## Gd-Ru-Ga compound GdRuGa3 (space group Pm-3m)
r²SCAN results
plasma frequency: 3.26 eV
vF,rms: 4.53 ×10⁵ m/s
product of resistivity and mean free path: 22.5 ×10⁻¹⁶ Ω m²
transport spin polarization: 2 %

## Ti-Fe-Co compound Ti2FeCo2 (space group Immm)
PBEsol+DMFT results
highest long-lived on-site d-electron moment in the paramagnetic (PM) phase: 1.063 μB
maximum short-time (τ = 0) d-shell moment: 2.014 μB
quasiparticle mass enhancement: 1.905

## Sr2CN2Cl2 (space group C2/m), at 300 K
r²SCAN results
median mean free path of heat carriers: 21 nm
median phonon group velocity (heat-carrying modes): 2.3 km/s
median phonon lifetime (heat-carrying modes): 7.8 ps

## wadeite-type SnRb2Si3O9
HSE06 results
calculated minimum direct band gap: 6.28 eV
calculated electronic band gap Eg with SOC included: 5.94 eV
calculated direct gap Eg,dir with spin-orbit coupling included: 6.28 eV

## Cr2SnV3P6O24 (space group P1)
r2SCAN+U results
V 3d orbital occupancy per atom: 3.0
barycentre of the filled part of the V 3d band referenced to the Fermi energy: -2.92 eV
P 3p orbital occupancy per atom: 1.0
barycentre of the filled part of the P 3p band referenced to the Fermi energy: -7.40 eV
O 2p orbital occupancy per atom: 5.0
barycentre of the filled part of the O 2p band referenced to the Fermi energy: -5.19 eV

## C6H16N2O6P2Pb (space group C2/c)
r2SCAN+rVV10 results
energy separation between the two highest valence bands: 0.62 eV

## MgZrPd2Ga2 (space group P-3m1)
r²SCAN results
volume per atom: 16.9 Å³/atom

## La-Ga-Sn compound La2Ga2Sn (space group P4/mbm)
r²SCAN results
unscreened plasma energy of the conduction electrons: 2.38 eV
minimum unscreened ħω_p over polarizations: 1.88 eV
position of the lowest plasmon resonance: 12.71 eV
localised surface plasmon Q factor (−ε1/ε2) for 633 nm light: 0.09
solar absorptance αs (opaque): 41 %
luminous transmittance T_lum for a 10 nm thin film: 20 %

## Sr-La-Zn compound SrLa2Zn (space group P4mm)
r²SCAN results
E_form: -0.10 eV per atom

## Pm-3m CuAu3 (110) on top of Fd-3m MgAl2O4 (110)
r2SCAN+rVV10 results
remark: this method failed a lab check: work of separation
work of separation: 1.28 J m-2

## silver cadmium tin telluride Ag2CdSnTe4 (space group I-42m), temperature: 300
Boltzmann equation in PET-MAD, on a structure that the potential relaxed and DFT didn't results
mean lattice thermal conductivity κL at 300 K (BTE, machine learning potential): 1.16 W m⁻¹ K⁻¹
MLIP-BTE lattice thermal conductivity κL in the best-conducting direction at 300 K: 1.21 W m⁻¹ K⁻¹
smallest eigenvalue of κ_lat (ML potential, phonon BTE, T = 300 K): 1.08 W m⁻¹ K⁻¹
κL anisotropy (max/min) at 300 K from the phonon BTE with an ML potential: 1.12
orientation-averaged phonon thermal conductivity at 300 K excluding phonon-isotope scattering (BTE with MLIP force constants): 1.17 W m⁻¹ K⁻¹
average phonon linewidth-to-frequency ratio at 300 K from the Boltzmann transport equation with a machine-learned interatomic potential: 5.11 %

## C10H18N2O6Zn2 (space group P21/c)
r2SCAN+rVV10 results
shear elastic modulus: 13.0 GPa
E-modulus: 33.8 GPa
Poisson's ratio ν: 0.30
calculated density: 2.17 g/cm^3
bulk modulus (K): 27.4 GPa
elastic anisotropy index Aᵁ: 0.77

## calcium lanthanum ruthenium carbide Ca2LaRuC4 (space group C2/m)
r²SCAN results
unscreened plasma energy of the conduction electrons: 2.51 eV
minimum unscreened ħω_p over polarizations: 1.90 eV
position of the lowest plasmon resonance: 10.29 eV
solar absorptance αs (opaque): 60 %
luminous transmittance T_lum for a 10 nm thin film: 32 %
width of the hyperbolic frequency range: 0.00 eV

## CdCu2GeTe2S2 (space group C2), free holes
HSE06 + SOC results
absolute Seebeck coefficient S(T = 600 K) at doping level N = 1e+18 cm⁻³: 560 μV/K
absolute Seebeck coefficient S(T = 600 K) at doping level N = 1e+19 cm⁻³: 367 μV/K
absolute Seebeck coefficient S(T = 600 K) at doping level N = 1e+20 cm⁻³: 206 μV/K
absolute Seebeck coefficient S(T = 600 K) at doping level N = 1e+21 cm⁻³: 103 μV/K

## Ag-In compound Ag3In (space group P6_3/mmc), on the lattice of Pd3In
PBEsol results
resistivity ρ at 300 K: 3.6 micro-ohm cm

## CuAg2PSe4 (space group I-4), (001) surface, Cu (out of AgCu) termination above 2 Se, from the bulk band edges
r²SCAN results
valence band maximum below the vacuum level: 5.16 eV

## SrBa2Si6O12N2 (space group P-3)
r²SCAN results
dimensionless Fröhlich coupling strength for electrons: 3.07
polaronic binding energy of a conduction electron: 154 meV
polaron-renormalized electron effective mass: 0.94 m_0
hole Fröhlich coupling constant: 6.90
effective longitudinal optical phonon frequency: 48 meV

## Mg3TeO6 (space group R3), Mg-site Li (LiMg), site 3a at 0 0 0.49
r2SCAN with HSE06 band edges results
remark: further charges may be stable
acceptor level (-/0) above Ev: 1.81 eV
acceptor level (-/0) below Ec: 3.22 eV

## Sc4NS3 (space group Cmmm)
r²SCAN results
calculated density: 3.73 g/cm^3
energy above the convex hull of competing phases: 71 meV atom⁻¹
cohesion energy: 5.79 eV per atom
DOS at the Fermi level: 0.37 per eV per atom

## tantalum iron boride TaFeB (space group P-62m)
r²SCAN results
bulk modulus K: 264 GPa

## Ru3Zr2GeSi3 (space group Amm2)
r²SCAN results
calculated density: 7.666 g/cm^3
average nearest-neighbor distance: 2.541 Å
cell length a: 3.543 Å
lattice constant b: 11.91 Å
c: 6.598 Å
average distance from the Ge site to its 5 nearest neighbors: 2.699 Å

## copper vanadium oxide CuV2O6 (space group C2/c)
r2SCAN + SOC results
Cu orbital magnetic moment (spin quantization axis along [3 0 −1]): 0.030 μB
orbital moment μL of Cu for b-axis magnetisation: 0.030 μB

## BiNiIrO6 (space group P42nm)
r2SCAN+U shifted to the HSE06 gap results
calculated blueshift of the absorption onset from the bandgap: 0.25 eV
E_onset (direct absorption, α = 10/μm): 1.74 eV
linear absorption coefficient (direct transitions, 589 nm): 21 per μm
limiting efficiency of a 0.5-micrometre-thick solar cell based on the direct absorption spectrum: 25.0 %

## calcium protactinium antimonide CaPaSb2 (space group P4/mmm)
r²SCAN results
net magnetization: 0.00 μB per atom